Calculated properties

formula, space group, functional, energy below which phonons contribute half of the electrical resistivity at 77 K [meV]
L21 AlHfCu2, -, PBEsol + spin-orbit coupling, 7.9
Ti3MgN, "Pm-3m, cubic", r²SCAN, 21
InSb2Te4, "R-3m, rhombohedral", PBEsol + spin-orbit coupling, 9.1
Rh3Te8, R-3, PBEsol + spin-orbit coupling, 10
Pt3NiSi4, "P2_1/m, monoclinic", r²SCAN, 11
ZrNi2Sb, "P6_3/mmc, hexagonal", PBEsol + spin-orbit coupling, 13
AlPtHo, "Pnma, orthorhombic", r²SCAN, 9.8
NbW5, Cmmm, r²SCAN, 20
ordered CoPdAs0.5P0.5, "P4mm, tetragonal", r²SCAN, 13